Calculated properties

Compound  Space group  Functional  Unscreened intraband plasma energy [eV]  ħω of the lowest plasmon [eV]  Percentage of solar radiation absorbed by an opaque slab [%]  Fraction of daylight transmitted by a 10-nm-thick film [%]  Width of the energy range where the principal components of Re ε differ in sign [eV]  Mean interband ε″ (800–2500 nm)
CmCu2P2  P-3m1, trigonal  r²SCAN  4.61  17.78  54  37  0.00  7.4